First-principles data

r2SCAN+U run on CoMnAlO₄ in P4₁22 finished: hole mass (in the ab plane) = 6.2 m_e, hole mass (along c) = 5.6 m_e
r2SCAN meta-GGA run on YbPtP in P6̄m2 finished: net moment = 0.00 μB/atom